{"compound": "Cl3LiZn", "space_group": "C2/m", "method": "HSE06", "calculated energy band gap [eV]": 6.09}
{"compound": "Ca2GeN2", "space_group": "P42/mbc", "method": "r²SCAN", "signed spin polarisation of the current (majority +, minority −) [%]": 0.00, "min. plasma freq. over all directions [eV]": 0.27, "ħω_p (largest principal component) [eV]": 1.28, "resistivity–mean free path product [10⁻¹⁶ Ω m²]": 239.3, "product of bulk resistivity and mean free path along the most favourable axis [10⁻¹⁶ Ω m²]": 92.0, "root mean square Fermi velocity [10⁵ m/s]": 2.55}